Task: estimate the DFT (PBEsol) result for Ti4TaSi5 in P4/mmm.
Answer: formation enthalpy -0.51 eV per atom